Simulation summary

Al2Te5 [I4/m], temperature: 300, bands: hse06, carriers: electrons, doping: 19 | r2SCAN's bands fitted to HSE06's (with spin-orbit coupling) | bandgap of the input band structure (HSE06 with SOC): 1.58 eV
gallium selenide GaSe3 [#2], temperature: 900, bands: hse06, carriers: holes, doping: 19 | r2SCAN's bands fitted to HSE06's (with spin-orbit coupling) | bandgap of the input band structure (HSE06 with SOC): 2.35 eV
ordered Cd0.25Zn0.75S [#215] | r2SCAN's bands fitted to HSE06's (with spin-orbit coupling) | bandgap of the input band structure (HSE06 with SOC): 2.97 eV
LN-type SnZnO3, temperature: 300, bands: hse06, carriers: electrons, doping: 19 | r2SCAN's bands fitted to HSE06's (with spin-orbit coupling) | bandgap of the input band structure (HSE06 with SOC): 3.19 eV
scandium indium sulfide ScIn3S6 [#141], temperature: 900, bands: hse06, carriers: holes, doping: 19 | r2SCAN's bands fitted to HSE06's (with spin-orbit coupling) | bandgap of the input band structure (HSE06 with SOC): 1.81 eV
thallium tantalum selenide Tl3TaSe4 [#217] | r2SCAN's bands fitted to HSE06's (with spin-orbit coupling) | bandgap of the input band structure (HSE06 with SOC): 2.35 eV